First-principles data

GaTi₄Se₈ (space group R3̄m, rhombohedral) was studied in DFT-r2SCAN, where its energy above the convex hull equals 41 meV/atom, its energy of cohesion equals 4.41 eV/atom, its density of states at the Fermi energy equals 0.38 per eV per atom, its bare Sommerfeld coefficient equals 11.6 mJ/(mol K²) and its mass per unit volume equals 4.94 g cm⁻³.
Within DFT-r2SCAN, Hf6Sn2B (space group P-62m) is found to have an energy above the convex hull of 0.0 meV/atom, an energy of cohesion of 6.11 eV/atom, a density of states at the Fermi energy of 0.41 per eV per atom, a bare Sommerfeld coefficient of 8.82 mJ/(mol K²), a mass per unit volume of 12.22 g cm⁻³ and a formation energy E_f calculated with spin–orbit coupling (SOC) of -0.456 eV/atom.
Within DFT-r2SCAN, RaAmTa₂O₇ (space group Immm, orthorhombic) is found to have an energy above the convex hull of 0.0 meV/atom, an energy of cohesion of 6.82 eV/atom, a density of states at the Fermi energy of 0.31 per eV per atom, a bare Sommerfeld coefficient of 7.9 mJ/(mol K²), a mass per unit volume of 9.59 g cm⁻³ and a formation energy E_f calculated with spin–orbit coupling (SOC) of -3.217 eV/atom.
Mg₈Zn₂Ga (space group C2/m, monoclinic) was studied in DFT-r2SCAN, where its energy above the convex hull equals 33 meV/atom, its energy of cohesion equals 1.83 eV/atom, its density of states at the Fermi energy equals 0.32 per eV per atom, its bare Sommerfeld coefficient equals 8.2 mJ/(mol K²) and its mass per unit volume equals 2.98 g cm⁻³.
Within PET-MAD, harmonic, on a structure that the potential relaxed and DFT didn't, SrSnNbN₃ (space group Pbcn, orthorhombic) is found to have a first phononic band gap edge ratio from a machine-learned interatomic potential (upper/lower, 1 when there is no gap) of 1.06, a MLIP zero-point energy E_ZPE of 57.7 meV/atom and a MLIP vibrational entropy S_vib at 298 K of 145.8 J/(mol K).
Within DFT-r2SCAN, Ir₂Pt (space group I4/mmm, tetragonal) is found to have an energy above the convex hull of 51 meV/atom, an energy of cohesion of 6.59 eV/atom, a density of states at the Fermi energy of 1.16 per eV per atom, a bare Sommerfeld coefficient of 8.22 mJ/(mol K²), a mass per unit volume of 21.98 g cm⁻³ and a formation energy E_f calculated with spin–orbit coupling (SOC) of 0.052 eV/atom.
Pd₄Pt₅Zn₂ (space group C2/m, monoclinic) was studied in DFT-r2SCAN, where its energy above the convex hull equals 42 meV/atom, its energy of cohesion equals 4.59 eV/atom, its density of states at the Fermi energy equals 1.10 per eV per atom, its bare Sommerfeld coefficient equals 28.6 mJ/(mol K²), its mass per unit volume equals 15.65 g cm⁻³ and its formation energy E_f calculated with spin–orbit coupling (SOC) equals -0.246 eV/atom.
Within r²SCAN+U, Ca3YTi4O12 (space group Pm) is found to have a constant-volume heat capacity at 50 K of 38 J/(mol K), a constant-volume heat capacity at 100 K of 144 J/(mol K), a constant-volume heat capacity at 200 K of 314 J/(mol K), a constant-volume heat capacity at 298 K of 396 J/(mol K), a constant-volume heat capacity at 600 K of 468 J/(mol K) and a constant-volume heat capacity at 1000 K of 488 J/(mol K).
Within DFT-r2SCAN, LaGaSi (space group P6₃/mmc, hexagonal) is found to have an energy above the convex hull of 11 meV/atom, an energy of cohesion of 4.61 eV/atom, a density of states at the Fermi energy of 0.26 per eV per atom, a bare Sommerfeld coefficient of 1.86 mJ/(mol K²) and a mass per unit volume of 5.83 g cm⁻³.
Cu₆AuSi (space group Amm2, orthorhombic) was studied in DFT-r2SCAN, where its energy above the convex hull equals 58 meV/atom, its energy of cohesion equals 3.94 eV/atom, its density of states at the Fermi energy equals 0.27 per eV per atom, its bare Sommerfeld coefficient equals 5.12 mJ/(mol K²), its mass per unit volume equals 10.16 g cm⁻³ and its formation energy E_f calculated with spin–orbit coupling (SOC) equals -0.017 eV/atom.
VGe2 (space group P6222) was studied in PBEsol+DMFT, where its Sommerfeld coefficient γ equals 8.052 mJ/(mol K²).
Within r²SCAN, harmonic, Ga7Al8BiSb16 (space group P1) is found to have a ratio of the frequencies just above and just below the lowest phonon gap in r2SCAN (1 for a gapless spectrum) of 1.2, a zero-point energy EZP from r2SCAN phonons of 30.8 meV/atom and a phonon entropy at 298 K calculated with r2SCAN of 1165 J/(mol K).
RhZnGa₄ (space group I4/mcm, tetragonal) was studied in DFT-r2SCAN, where its energy above the convex hull equals 29 meV/atom, its energy of cohesion equals 3.33 eV/atom, its density of states at the Fermi energy equals 0.38 per eV per atom, its bare Sommerfeld coefficient equals 5.40 mJ/(mol K²) and its mass per unit volume equals 7.63 g cm⁻³.
Within DFT-r2SCAN, TaO₂ (space group I4₁/a, tetragonal) is found to have a vibrational entropy at 50 K of 3.6 J/(mol K), a vibrational entropy at 100 K of 14.1 J/(mol K), a vibrational entropy at 200 K of 37.8 J/(mol K), a vibrational entropy at 298 K of 58.5 J/(mol K), a vibrational entropy at 600 K of 103.2 J/(mol K) and a vibrational entropy at 1000 K of 139.8 J/(mol K).
CuAg₄Au₅ (space group P4/mmm, tetragonal) was studied in DFT-r2SCAN, where its energy above the convex hull equals 0.0 meV/atom, its energy of cohesion equals 3.32 eV/atom, its density of states at the Fermi energy equals 0.26 per eV per atom, its bare Sommerfeld coefficient equals 6.2 mJ/(mol K²), its mass per unit volume equals 14.63 g cm⁻³ and its formation energy E_f calculated with spin–orbit coupling (SOC) equals -0.078 eV/atom.
Within DFT-r2SCAN, YTa₃C₄ (space group Cmmm, orthorhombic) is found to have an energy above the convex hull of 35 meV/atom, an energy of cohesion of 7.94 eV/atom, a density of states at the Fermi energy of 0.27 per eV per atom, a bare Sommerfeld coefficient of 5.20 mJ/(mol K²), a mass per unit volume of 11.74 g cm⁻³ and a formation energy E_f calculated with spin–orbit coupling (SOC) of -0.632 eV/atom.